{"compound": "VCs2SeS2", "space_group": "C2/m", "method": "r²SCAN+rVV10", "electron occupation of the 3p subshell per sulfur atom": 4.8, "centre of gravity of the occupied S 3p states with respect to the top of the valence band [eV]": -2.90}
{"compound": "Fe11O16", "space_group": "P63mc", "method": "r²SCAN+U", "formation energy from the elements [eV/atom]": -1.66}